Simulation summary

r²SCAN predicts that the tetragonal S4SiZn2(101) surface [I-42m] has a surface energy per unit area of 0.37 J m-2.
r²SCAN gives the tetragonal CdGe2P4Zn(110) surface [I-4] a surface energy per unit area of 0.79 J m-2.